Simulation summary

YPt2B2C (space group I4/mmm) by DFT-PBEsol → volume 12.6 Å³/atom